{"formula": "barium plumbate (BaPbO₃)", "sg": "R3m", "xc": "PBEsol", "density [g/cm^3]": 8.287, "mean nearest-neighbor separation [Å]": 2.314, "unit-cell edge length a [Å]": 6.060, "c-axis lattice parameter [Å]": 7.420, "mean distance between the lead site and the 6 closest atoms [Å]": 2.142, "experimental value": "BaPbO3 (perovskite, Pm-3m): density 8.3 g/cm³"}